First-principles data

Compound  Space group  Method  Result
rhombohedral W2Co3Ir  R-3m, #166  PET-OMat-S (machine-learned potential)  volume of the conventional unit cell (hexagonal axes, 18 atoms) 232.5 Å³
cubic SrGa2O4  Fd-3m, #227  r2SCAN+D3(BJ)-ATM  unit cell volume (Z = 8) 698.7 Å³